First-principles data

Formula	Space group	Functional	Result
La$_{2}$Rh$_{4}$InGa$_{3}$	P$\bar{4}$m2	DFT-r2SCAN	Ga 4p projected DOS at the Fermi level (states/eV per Ga atom) 0.29
Li5URh6	Cmmm	DFT-r2SCAN	U 6d projected DOS at the Fermi level (states/eV per U atom) 0.31; U 5f projected DOS at the Fermi level (states/eV per U atom) 0.58; Rh 4d projected DOS at the Fermi level (states/eV per Rh atom) 0.54
Ti$_{4}$Ni$_{3}$Pd$_{2}$	C2/m	DFT-r2SCAN	Ti 3d projected DOS at the Fermi level (states/eV per Ti atom) 1.05; Ni 3d projected DOS at the Fermi level (states/eV per Ni atom) 0.45; Pd 4d projected DOS at the Fermi level (states/eV per Pd atom) 0.21
Sc3In3TiS8	R-3m	DFT-r2SCAN	Sc 3d projected DOS at the Fermi level (states/eV per Sc atom) 0.021; In 5s projected DOS at the Fermi level (states/eV per In atom) 0.009; In 5p projected DOS at the Fermi level (states/eV per In atom) 0.008; Ti 3d projected DOS at the Fermi level (states/eV per Ti atom) 0.16; S 3p projected DOS at the Fermi level (states/eV per S atom) 0.009
MgNbNi$_{2}$	Fm$\bar{3}$m	DFT-r2SCAN	Nb 4d projected DOS at the Fermi level (states/eV per Nb atom) 1.53; Ni 3d projected DOS at the Fermi level (states/eV per Ni atom) 0.89
HoCr$_{2}$Al$_{20}$	Fd$\bar{3}$m	DFT-r2SCAN	Ho 5d projected DOS at the Fermi level (states/eV per Ho atom) 0.54; Cr 3d projected DOS at the Fermi level (states/eV per Cr atom) 0.95; Al 3p projected DOS at the Fermi level (states/eV per Al atom) 0.22
Pd$_{4}$Si	Cmmm	DFT-r2SCAN	Pd 4d projected DOS at the Fermi level (states/eV per Pd atom) 0.27; Si 3p projected DOS at the Fermi level (states/eV per Si atom) 0.28
Ba$_{3}$Ag$_{4}$Zn$_{2}$	C2/m	DFT-r2SCAN	Ba 5d projected DOS at the Fermi level (states/eV per Ba atom) 1.03; Ag 4d projected DOS at the Fermi level (states/eV per Ag atom) 0.032; Zn 3d projected DOS at the Fermi level (states/eV per Zn atom) 0.005